DFT results

Formula & Symmetry & Case & Method & Remark & Defect formation energy with E_F halfway between the VBM and CBM [eV] \\
\hline
CuAl3P2Se2 & P-4m2 & missing aluminum atom, Wyckoff 2f, x = 0.5, y = 0.5, z = 0.26, most favourable chemical potentials for this defect & r2SCAN with HSE06 band edges & further charges may be stable & 3.01 \\